When ZrS5 (space group Cmcm, No. 63) is calculated with Meep, on r2SCAN, the WGP ER (λ = 365 nm) is 15.2 dB and the wire-grid polarizer transmittance at 365 nm is 66 %. We ran HSE06 on Mg on Nd's site in Nd(IO3)3 (space group P21/c) (remark: 4f levels left out) and found that its double donor level (2+/1+) above Ev is 1.03 eV, its double donor level (2+/1+) below Ec is 3.88 eV, its transition level (1+/1-) above Ev is 1.16 eV and its transition level (1+/1-) below Ec is 3.74 eV. We ran r²SCAN on U2RuPt3Si4 (space group P-4m2, No. 115) and found that its volume per atom is 17.2 Å3/atom. We ran r2SCAN+SOC on MgLa2Zn3Al4 (space group P-4m2, No. 115) and found that its near-Fermi-level density of states (DOS, window half-width ≈ 0.2 eV) is 0.293 states/eV per atom. When Ca2SnO4 (space group Pbam, No. 55) (T = 600 K) is calculated with r²SCAN, the median mean free path of heat carriers is 13 nm, the median heat-carrier speed is 3.5 km s⁻¹ and the median lifetime of heat-carrying phonons is 3.4 ps. When Ge2WSe7 (space group Pc, No. 7) is calculated with r²SCAN, the density is 4.83 g/cm³, the E_hull (compound itself excluded from the hull) is 33 meV/atom and the cohesive energy is 3.68 eV atom⁻¹. We ran HSE06 on the N_S defect in HgCd2SeS2 (space group Cmc21, No. 36) and found that its triple donor level (3+/2+) above Ev is 0.13 eV and its triple donor level (3+/2+) below Ec is 1.26 eV. We ran r²SCAN on amorphous Ti–Zr–Y–N (55 at.% Ti, 14 at.% Zr, 12 at.% Y and 19 at.% N) (remark: a learned potential made the glass; some cells are partly ordered) and found that its harmonic specific heat at 100 K is 0.233 J/g·K, its harmonic specific heat at 150 K is 0.315 J/g·K, its harmonic specific heat at 200 K is 0.364 J/g·K, its harmonic specific heat at 250 K is 0.395 J/g·K, its harmonic specific heat at 300 K is 0.415 J/g·K and its harmonic specific heat at 400 K is 0.439 J/g·K.